DFT-r2SCAN gives Ni9HfY2 (R-3m, no. 166) a 4d orbital population per Y atom (occupied states) of 2.4, a normalized first moment of the occupied Y 4d projected density of states about EF of -2.64 eV, a 5d orbital population per Hf atom (occupied states) of 3.0, a normalized first moment of the occupied Hf 5d projected density of states about EF of -2.77 eV, a 3d orbital population per Ni atom (occupied states) of 8.8 and a normalized first moment of the occupied Ni 3d projected density of states about EF of -2.07 eV.

DFT-r2SCAN gives Hf3ScC4 (P2/c, no. 13) a 3d orbital population per Sc atom (occupied states) of 1.8, a 5d orbital population per Hf atom (occupied states) of 2.8, a 2p orbital population per C atom (occupied states) of 3.3 and a normalized first moment of the occupied C 2p projected density of states about EF of -2.11 eV.

DFT-r2SCAN gives Au4Ag2Mg3 (C2/c, no. 15) a 4d orbital population per Ag atom (occupied states) of 9.9, a normalized first moment of the occupied Ag 4d projected density of states about EF of -5.17 eV, a 5d orbital population per Au atom (occupied states) of 9.8 and a normalized first moment of the occupied Au 5d projected density of states about EF of -4.85 eV.

r2SCAN+rVV10 predicts that Cr2Te2BrCl (Pmm2, no. 25) has a 4p orbital population per Br atom (occupied states) of 5.4, a normalized first moment of the occupied Br 4p projected density of states about EF of -3.28 eV, a 3p orbital population per Cl atom (occupied states) of 5.5 and a normalized first moment of the occupied Cl 3p projected density of states about EF of -3.87 eV.

r2SCAN+rVV10 gives C11H15BF2 (P-1, no. 2) a 2p orbital population per C atom (occupied states) of 3.0, a band center ε_2p − E_VBM of occupied C states of -4.74 eV, a 1s orbital population per H atom (occupied states) of 0.7, a band center ε_1s − E_VBM of occupied H states of -5.13 eV, a 2p orbital population per B atom (occupied states) of 1.0 and a band center ε_2p − E_VBM of occupied B states of -7.25 eV.

DFT-r2SCAN predicts that Zn2MoHf2 (Cmmm, no. 65) has a 5d orbital population per Hf atom (occupied states) of 3.2, a normalized first moment of the occupied Hf 5d projected density of states about EF of -1.88 eV, a 4d orbital population per Mo atom (occupied states) of 5.5, a normalized first moment of the occupied Mo 4d projected density of states about EF of -1.57 eV, a 3d orbital population per Zn atom (occupied states) of 9.9 and a normalized first moment of the occupied Zn 3d projected density of states about EF of -7.42 eV.

DFT-r2SCAN gives Ag3CuS2 (I41/a) a 4d orbital population per Ag atom (occupied states) of 9.8, a band center ε_4d − E_VBM of occupied Ag states of -3.58 eV, a 3d orbital population per Cu atom (occupied states) of 9.7, a band center ε_3d − E_VBM of occupied Cu states of -2.03 eV, a 3p orbital population per S atom (occupied states) of 4.9 and a band center ε_3p − E_VBM of occupied S states of -3.19 eV.

r2SCAN+rVV10 predicts that GeOSe (C2, no. 5) has a 4s orbital population per Ge atom (occupied states) of 0.9, a band center ε_4s − E_VBM of occupied Ge states of -8.73 eV, a 4p orbital population per Ge atom (occupied states) of 1.3, a band center ε_4p − E_VBM of occupied Ge states of -4.45 eV, a 2p orbital population per O atom (occupied states) of 5.0 and a band center ε_2p − E_VBM of occupied O states of -4.11 eV.

DFT-r2SCAN gives V2TaB4 (Immm, no. 71) a 5d orbital population per Ta atom (occupied states) of 3.9, a normalized first moment of the occupied Ta 5d projected density of states about EF of -4.85 eV, a 3d orbital population per V atom (occupied states) of 3.9, a normalized first moment of the occupied V 3d projected density of states about EF of -2.70 eV, a 2p orbital population per B atom (occupied states) of 2.6 and a normalized first moment of the occupied B 2p projected density of states about EF of -5.50 eV.

DFT-r2SCAN gives Au6CaSb2 (C2/m, no. 12) a 5d orbital population per Au atom (occupied states) of 9.7, a normalized first moment of the occupied Au 5d projected density of states about EF of -4.60 eV, a 5s orbital population per Sb atom (occupied states) of 1.8, a normalized first moment of the occupied Sb 5s projected density of states about EF of -9.57 eV, a 5p orbital population per Sb atom (occupied states) of 3.6 and a normalized first moment of the occupied Sb 5p projected density of states about EF of -3.72 eV.

r2SCAN+rVV10 gives rocksalt holmium polonide a 5d orbital population per Ho atom (occupied states) of 2.3, a normalized first moment of the occupied Ho 5d projected density of states about EF of -3.27 eV, a 6p orbital population per Po atom (occupied states) of 4.4 and a normalized first moment of the occupied Po 6p projected density of states about EF of -4.64 eV.

DFT-r2SCAN predicts that EuIr2Ge2 (I4/mmm) has a 4s orbital population per Ge atom (occupied states) of 1.3, a normalized first moment of the occupied Ge 4s projected density of states about EF of -9.84 eV, a 4p orbital population per Ge atom (occupied states) of 2.7 and a normalized first moment of the occupied Ge 4p projected density of states about EF of -4.25 eV.